Calculated properties

With r²SCAN+rVV10, we obtain for In2GeBi2 in C2/m a cell volume V of 571.4 Å³ and a number of formula units Z of 4.

With GGA-PBEsol, we obtain for orthorhombic Bi₂CoLa₄ in Cmmm, No. 65 a cell volume V of 411.0 Å³ and a number of atoms in the cell of 14.